First-principles data

rhombohedral CaScSb2 (space group R-3m, rhombohedral) by r²SCAN+rVV10 → energy above hull 89 meV/atom, cohesive energy 4.03 eV/atom, states at Fermi level 0.46 per eV per atom, unenhanced Sommerfeld coefficient 4.32 mJ/(mol K²), density 4.81 g/cm³, formation energy with spin-orbit coupling -1.028 eV/atom
trigonal RhPt2Ga2 (space group P-3m1, trigonal), (0001) face, 10.4 Å thick film by PBEsol+DMFT → electronic heat capacity coefficient γ 4.480 mJ/(mol K²)